[DFT-HSE06] magnesia (space group Fm-3m), scandium-for-magnesium substitution neighboring a titanium-for-magnesium substitution (ScMg–TiMg): pair binding energy (energy released on pairing) for p-type limit, E_F = E_v = -0.89 eV, pair binding energy (energy released on pairing) for E_F = E_v + E_g/2 = -0.41 eV, pair binding energy (energy released on pairing) for n-type limit, E_F = E_c = 0.81 eV, pair binding energy (energy released on pairing) for neutral pair from neutral constituents = 0.81 eV